Calculated properties

## magnesium tin sulfide MgSn4S5 [I4/m]
DFT-HSE06 results
E_f: -0.56 eV atom⁻¹

## lanthanum nickel silicide LaNiSi [P2_13]
DFT-r2SCAN results
imaginary part of the interband dielectric function at 3 eV: 11
imaginary part of the interband dielectric function at 5 eV: 8.4